First-principles data

Task: estimate the HSE result for AgSrAs [#129].
Answer: volume of the unit cell 147.9 Å³ and number of formula units Z 2

Task: estimate the SevenNet-0 (machine-learned potential) result for ideal β-cristobalite silicon dioxide.
Answer: volume of the unit cell (24 atoms) 414.8 Å³

Task: estimate the SOGGA11 result for ZrTa3Si2 [#42].
Answer: volume of the unit cell (Z = 4) 413.5 Å³

Q: What does r²SCAN give for CoPd2Au4Zn5 [P4/mmm]?
A: The volume of the unit cell (12 atoms) is 177.4 Å³.

Task: estimate the HSE12s+SOC result for Ba2MgIn3 [Cm].
Answer: volume of the unit cell (12 atoms) 398.6 Å³

Task: estimate the r²SCAN result for Cu6ZnGe [#25].
Answer: volume of the unit cell (8 atoms) 96.80 Å³ and volume per atom 12.10 Å³

Q: What does r²SCAN give for Sc3GaN4 [#11]?
A: The volume of the unit cell is 175.7 Å³ and the number of atoms in the cell is 16.

Q: What does GGA-PBEsol give for SrCaHfPbO6 [#216]?
A: The volume of the unit cell is 567.7 Å³, the number of atoms in the cell is 40 and the volume per atom is 14.19 Å³.

Task: estimate the PET-OMAD-S (machine-learned potential) result for In3GaN4 [#156].
Answer: volume of the unit cell (8 atoms) 116.0 Å³

Task: estimate the optB88-vdW result for ReVS3Te [#156].
Answer: volume of the unit cell (Z = 1) 120.6 Å³

Q: What does r2SCAN+rVV10 give for In2WO5(O2) [#129]?
A: The volume of the unit cell is 221.8 Å³ and the number of atoms in the cell is 20.

Task: estimate the HSE result for BiRuO4 [#2].
Answer: volume of the unit cell 353.8 Å³ and number of formula units Z 4

Task: estimate the r²SCAN result for CdGa3 [#65] (remark: doubtful: it relaxed to a cell whose proportions differ from the given one's by over 8%).
Answer: volume of the unit cell (8 atoms) 153.2 Å³

Q: What does revPBE give for Ca12Al14O33 [I-4]?
A: The volume of the unit cell (118 atoms) is 1802 Å³ and the volume per atom is 15.27 Å³.

Q: What does r2SCAN+D3(BJ) give for 2H-vanadium(IV) sulfide [#194]?
A: The volume of the unit cell (6 atoms) is 104.6 Å³.

Q: What does GGA-PBE give for LuTiRu2 [#225]?
A: The volume of the unit cell is 263.7 Å³ and the number of atoms in the cell is 16.

Q: What does r2SCAN+rVV10 give for Mn3GaC [#221]?
A: The volume of the unit cell (Z = 1) is 62.15 Å³.

Q: What does MACE-MPA-0 (machine-learned potential) give for Sr2NbTiO6 [#123]?
A: The volume of the unit cell (Z = 1) is 129.9 Å³ and the volume per atom is 12.99 Å³.

Q: What does r²SCAN give for K2Er2B2TeO10 [P21/c]?
A: The volume of the unit cell is 424.0 Å³, the number of atoms in the cell is 34 and the volume per atom is 12.47 Å³.

Q: What does r²SCAN give for SrRh [Cmcm]?
A: The volume of the unit cell is 220.7 Å³, the number of atoms in the cell is 8 and the volume per atom is 27.59 Å³.

Task: estimate the HSE result for Mg4Nb2O9 [#165].
Answer: volume of the unit cell 321.6 Å³ and number of atoms in the cell 30

Task: estimate the r2SCANh result for Hg3Te2Se [#5].
Answer: volume of the unit cell 375.8 Å³ and number of atoms in the cell 12

Task: estimate the rVV10 result for TlAgSe2 [P-31m].
Answer: volume of the unit cell 714.0 Å³ and number of formula units Z 6

Q: What does GGA-PBEsol give for In2AsBi [#122]?
A: The volume of the unit cell (16 atoms) is 523.4 Å³.

Q: What does revTPSS give for LaGa2 [#191]?
A: The volume of the unit cell (3 atoms) is 69.72 Å³.

Q: What does EAM (force field) give for Pt3Au [Cmmm]?
A: The volume of the unit cell (Z = 2) is 124.0 Å³.

Q: What does GGA-PBEsol give for ScBeB [P63/mmc]?
A: The volume of the unit cell (6 atoms) is 67.92 Å³.

Q: What does EAM (force field) give for CuAg3Al3 [#160]?
A: The volume of the unit cell (hexagonal axes) is 338.9 Å³, the number of formula units Z is 3 and the volume per atom is 16.14 Å³.

Q: What does GGA-PBEsol give for PdRh3Ni4As2P2 [Fmm2]?
A: The volume of the unit cell is 598.4 Å³ and the number of atoms in the cell is 48.

Task: estimate the PBE+U result for Tl2CoSiO4 [#7].
Answer: volume of the unit cell 253.4 Å³, number of formula units Z 2 and volume per atom 15.84 Å³

Task: estimate the r²SCAN result for La2YO2 [#139].
Answer: volume of the unit cell 294.7 Å³ and number of formula units Z 2

Q: What does r²SCAN give for CrSi2 (chromium disilicide) [#181]?
A: The volume of the unit cell is 104.8 Å³ and the number of atoms in the cell is 9.